Computed values

According to MACE-MPA-0 (machine-learned potential), BiSb (R3m, rhombohedral) has a unit cell volume (hexagonal axes) of 208.5 Å³, a number of formula units Z of 3 and a volume per atom of 34.75 Å³. According to r²SCAN, In3RhMgPu (Pmma, orthorhombic) has a volume of the unit cell of 265.4 Å³, a number of atoms in the cell of 12 and a volume per atom of 22.12 Å³. At the PBEsol level, LaMg6Al2 (P4/mmm) shows a unit cell volume (Z = 1) of 207.5 Å³. At the r²SCAN level, Nb3SrBr9 (P-1, triclinic) shows a unit cell volume (Z = 2) of 810.9 Å³. At the PBE level, fluorite-type CoSi2 (Fm-3m, cubic) shows a unit cell volume of 153.8 Å³ and a number of formula units Z of 4. At the r²SCAN level, PtCoLa4 (C2/c, monoclinic) shows a unit cell volume of 713.5 Å³, a number of formula units Z of 4 and a volume per atom of 29.73 Å³. According to PBEsol, Ga2NAs (P-4m2, tetragonal) has a cell volume of 130.1 Å³ and a number of formula units Z of 2. According to r²SCAN, MgY3C (Pm-3m, cubic) has a volume of the unit cell of 124.2 Å³, a number of formula units Z of 1 and a volume per atom of 24.85 Å³. According to PBEsol, YNa2RbCl6 (R3, rhombohedral) has a volume of the unit cell (hexagonal axes) of 857.8 Å³, a number of atoms in the cell of 30 and a volume per atom of 28.59 Å³. According to HISS, CuPtTi (P4/nmm, tetragonal) has a unit cell volume of 86.80 Å³ and a number of formula units Z of 2. At the PET-MAD-S 1.6 (machine-learned potential) level, SiSn (R-3m, rhombohedral) shows a conventional cell volume (hexagonal axes) of 323.7 Å³ and a number of formula units Z of 6. At the vdW-DF-C09 level, CsKTeCl6 (F-43m) shows a unit cell volume (36 atoms) of 1003 Å³. At the r2SCAN+rVV10 level, Tl6SeS2 (C2/m) shows a unit-cell volume (Z = 2) of 550.4 Å³. According to PBEsol, BaAg2VSeS3 (P1) has a cell volume V (Z = 1) of 185.1 Å³. According to GFN1-xTB (tight binding), WMo3SSe7 (Pm) (remark: doubtful: it relaxed to a cell whose proportions differ from the given one's by over 8%) has a cell volume V of 233.2 Å³, a number of formula units Z of 1 and a volume per atom of 19.44 Å³. At the PET-OMat-S (machine-learned potential) level, CrSbS3 (Pnma, orthorhombic) shows a unit cell volume (Z = 4) of 420.6 Å³ and a volume per atom of 21.03 Å³. At the r²SCAN level, PrRh2Si2 (I4/mmm) shows a conventional cell volume of 171.8 Å³ and a number of formula units Z of 2. At the r²SCAN level, Ga3Zn3Ag2 (C2/m, monoclinic) shows a unit cell volume of 264.3 Å³ and a number of formula units Z of 2. According to r2SCANh, K2S (Fm-3m) has a cell volume V (12 atoms) of 406.2 Å³. According to PBEsol, CaBaBO3F (P-6, hexagonal) has a unit cell volume of 102.3 Å³ and a number of formula units Z of 1. At the r2SCAN+D4 level, SbXeF7 (P21/m) shows a conventional cell volume of 354.6 Å³ and a number of formula units Z of 2. According to optB86b-vdW, SnO (P6_3cm, hexagonal) has a unit cell volume (12 atoms) of 239.8 Å³. At the r²SCAN level, In2RuCoLa6 (Fm-3m, cubic) shows a cell volume of 1244 Å³ and a number of formula units Z of 4. At the r2SCAN+rVV10 level, In4Ga4S3Se5 (Pm) shows a volume of the conventional unit cell of 415.2 Å³ and a number of atoms in the cell of 16. According to r²SCAN, CaB2C6 (Cmmm) has a conventional cell volume (Z = 2) of 207.0 Å³ and a volume per atom of 11.50 Å³. According to r2SCAN+rVV10, CuSn (P21/m) has a volume of the unit cell (Z = 2) of 71.65 Å³. According to r2SCAN+rVV10, Pt3S2 (Immm) has a unit cell volume (Z = 2) of 174.6 Å³. At the PBE+U level, Rb2Sb2Ni2O7 (P-3m1, trigonal) shows a volume of the unit cell of 255.7 Å³, a number of formula units Z of 1 and a volume per atom of 19.67 Å³. According to HSE06, SnAg4Sb (C2/m, monoclinic) has a unit cell volume of 249.1 Å³ and a number of formula units Z of 2. At the BEEF-vdW level, TiTa2W (C2) shows a volume of the conventional unit cell of 138.9 Å³ and a number of atoms in the cell of 8. According to HISS, InGa3P3Bi (R3m, rhombohedral) has a volume of the conventional unit cell (hexagonal axes, Z = 3) of 572.2 Å³. According to r²SCAN, Sn2Ge3C (Cm, monoclinic) has a unit cell volume (12 atoms) of 264.8 Å³.